crystal	symmetry	functional	theoretical lowest direct bandgap [eV]	experiment
cubic CsCl (cesium chloride)	No. 216	DFT-HSE06	5.845	CsCl (CsCl type, Pm-3m): band gap = 8.3 eV (mostly low-temperature values)
trigonal ordered Ge₀.₂₅Si₀.₇₅	No. 156	DFT-HSE06	1.451	-
antifluorite rubidium sulphide	No. 225	DFT-r2SCAN	2.728	-
rhombohedral ordered In₀.₅Al₀.₅N	No. 160	HSE06@PBE	1.915	In0.5Al0.5N (alloy, wurtzite, P63mc): optical gap = 2.56 eV (film, sputtered on sapphire, degenerate n-type 10^20-10^21 cm-3, Burstein-Moss shifted)